According to MACE-MPA-0 (machine-learned potential), NbPdGe (space group I4/mmm) has a min. optical phonon freq. at Γ (imag. as negative) of 71.83 cm-1.